Simulation summary

We ran PBEsol on rhombohedral K3Cu3P2 (space group R-3m) and found that its wavenumber of the lowest-lying optical phonon at the Brillouin zone centre (negative if imaginary) is 80.95 cm⁻¹.

When trigonal Pd2AuSbSn (space group P3m1) is calculated with MACE-MPA-0 (machine-learned potential), the wavenumber of the lowest-lying optical phonon at the Brillouin zone centre (negative if imaginary) is 47.87 cm⁻¹.

When tetragonal SrLi2O2 (space group I41/amd) is calculated with rigid-ion Morse (force field), the wavenumber of the lowest-lying optical phonon at the Brillouin zone centre (negative if imaginary) is -134.8 cm⁻¹.

We ran PBEsol on rhombohedral ordered K0.2Na0.8F (space group R-3m) and found that its wavenumber of the lowest-lying optical phonon at the Brillouin zone centre (negative if imaginary) is 75.93 cm⁻¹, its average electronic part of the relative permittivity is 1.946, its static refractive index n(0) averaged over directions is 1.395 and its linear birefringence (e-ray index minus o-ray index) is 0.001.